First-principles data

1. MnFe2S4 (space group Imma): r²SCAN unit cell volume 498.4 Å³, number of formula units Z 4
2. InSiTe<sub>3</sub> (space group P-31m, No. 162): LDA cell volume V 290.7 Å³, number of atoms in the cell 10
3. CaLaAsTe (space group P3m1, No. 156): GGA-PBE unit cell volume 127.9 Å³, number of atoms in the cell 4, volume per atom 31.98 Å³
4. ZnIn<sub>2</sub>PbAs<sub>4</sub> (space group I-42m, No. 121): r²SCAN unit cell volume (16 atoms) 439.5 Å³